First-principles data

## NdSb2O4Cl (P4/mmm)
GGA-PBEsol results
volume of the conventional unit cell (8 atoms): 125.4 Å³

## NbTe2I2 (C2/m)
r²SCAN+rVV10 results
volume of the unit cell: 661.6 Å³
number of atoms in the cell: 20

## Cu3Zn2O5 (P1)
r²SCAN results
conventional cell volume: 871.2 Å³
number of formula units Z: 8
volume per atom: 10.89 Å³

## RbSnTe2 (I4/mcm)
r²SCAN results
unit-cell volume (16 atoms): 602.7 Å³
volume per atom: 37.67 Å³

## Y5AlN6 (Cmmm)
GGA-PBEsol results
unit-cell volume (Z = 2): 325.9 Å³
volume per atom: 13.58 Å³

## MnS (manganese sulfide) (P63/mmc)
CHGNet 0.3.0 (machine-learned potential) results
remark: not the ground state; doubtful: it relaxed to a cell whose proportions differ from the given one's by over 8%
conventional cell volume: 51.99 Å³
number of atoms in the cell: 4

## PbPr2Sc2O7 (I4/mmm)
MACE-MPA-0 (machine-learned potential) results
cell volume: 346.5 Å³
number of formula units Z: 2

## V5Zn (Cmmm)
HSE06 results
cell volume V: 159.0 Å³
number of formula units Z: 2

## Ti5Te2S2 (C2/m)
r²SCAN+rVV10 results
conventional cell volume (18 atoms): 336.8 Å³

## CsPbI3 (cesium lead iodide) (I4/mcm)
SG4 results
volume of the conventional unit cell (20 atoms): 953.2 Å³

## FeTiN2 (R3m)
r²SCAN results
conventional cell volume (hexagonal axes): 456.5 Å³
number of formula units Z: 12

## NiCu2Hg (P4/mmm)
LDA results
cell volume (4 atoms): 50.88 Å³